First-principles data

KBaAsS3 (space group P21/c); r2SCAN+rVV10; electrons per atom (filled shells, As 4p): 2.9; electrons per atom (filled shells, S 3p): 4.9; band centre from the valence band top (filled shells, S 3p): -1.93 eV
YMgSn (space group Pnma); r2SCAN; site moments (Y): 0.22 μB; site moments (Mg): 0.03 μB; site moments (Sn): -0.04 μB
EuIn4, (110) thin film, ~9 Å thick, outermost In replaced by Mg; r2SCAN+SOC; largest spin moment on one atom: 6.580 μB; largest orbital moment on one atom, in size: 0.208 μB
Ni5Pr (space group No. 191); PBE+D3 (remark: 4f moments left out); magnetic moment: 0.24 μB per atom
C14H26NiO6 (space group No. 2); r2SCAN+rVV10; elastic constant (C44): 6.4 GPa; elastic constant (C55): 10.1 GPa; elastic constant (C66): 11.5 GPa; elastic constant (C14): 3.2 GPa; elastic constant (C15): 0.1 GPa; elastic constant (C16): 2.7 GPa
tetragonal SnO (001)/orthorhombic BaI2 (100); r2SCAN+rVV10 with HSE06 band edges; valence offset (film less substrate): 2.46 eV; conduction offset (film less substrate): -1.20 eV
Br6CrCu2 (space group No. 148); PBEsol+DMFT (remark: doubtful: differences from other cells or methods may come from unequal k-meshes, smearings or other settings); largest lasting moment of a d shell in the paramagnet: 2.262 μB; largest instantaneous moment of a d shell: 2.550 μB
tetragonal CdSiAs2 (101) covered by orthorhombic Sr2In2O5 (100); r2SCAN+rVV10; shortest distance across: 1.60 Å
2H-Se2W, Ta_{W}; HSE06 (remark: shallow levels aren't counted); only stable charge: -1 e
K2Fe(SO4)2·2H2O (space group P-1); r2SCAN+U; elastic constant (C44): 14.2 GPa; elastic constant (C55): 24.6 GPa; elastic constant (C66): 13.4 GPa; elastic constant (C14): 6.2 GPa; elastic constant (C15): -2.0 GPa; elastic constant (C16): -5.7 GPa
HfS6Te2 (space group No. 12); r2SCAN + spin-orbit coupling; valence spin splitting: 0.00 meV; valence spin splitting coefficient α: 0.00 eV Å; conduction spin splitting: 0.00 meV; conduction spin splitting coefficient α: 0.00 eV Å
CoAsS (space group P213), holes; r2SCAN + spin-orbit coupling (remark: The undoped crystal's own electrons and holes change the coefficient by 10 μV/K or more up to 10¹⁸ per cm³ at 900 K, and the second set's often at heavier doping and lower temperature too. Those values hang on the gap, and on giving electrons and holes the same relaxation time. r2SCAN usually makes a gap too narrow. HSE06 gives these bands a gap of 1.72 eV); Seebeck coefficient at 600 K (doping 1e+18 per cm³): 711 μV/K; Seebeck coefficient at 600 K (doping 1e+19 per cm³): 513 μV/K; Seebeck coefficient at 600 K (doping 1e+20 per cm³): 318 μV/K; Seebeck coefficient at 600 K (doping 1e+21 per cm³): 141 μV/K
CoLaSc2Y (space group No. 123); r2SCAN; shear modulus: 32.8 GPa; Young's modulus: 82.8 GPa; Poisson ratio: 0.26; density: 4.71 g/cm³; hydrostatic bulk modulus: 58.4 GPa; universal anisotropy index: 0.03
Ir4InSb12 (space group Im-3); r2SCAN; volume: 24.3 Å³ per atom
AcBa2F8K (space group No. 119); r2SCAN; electron mass (in the ab plane): 0.53 m_e; electron mass (along c): 0.51 m_e
hexagonal SrAgP (0001) covered by cubic Ni (111); r2SCAN+rVV10 (remark: this method failed a lab check: work of separation); work of separation: 2.36 J/m²